- Ta$_{2}$ZrN$_{3}$ (P-62c, hexagonal): r²SCAN-L unit-cell volume 144.9 Å³, number of atoms in the cell 12, volume per atom 12.07 Å³
- SrSbAsO6 (P312): AM05 conventional cell volume 123.9 Å³, number of atoms in the cell 9
- InGaSeTe (P4/mbm): MACE-MPA-0 (machine-learned potential) unit cell volume 469.6 Å³, number of formula units Z 4
- ordered CdS$_{0.25}$Se$_{0.5}$Te$_{0.25}$ (R3m, rhombohedral): PET-MAD-S 1.6 (machine-learned potential) volume of the conventional unit cell (hexagonal axes, 24 atoms) 562.7 Å³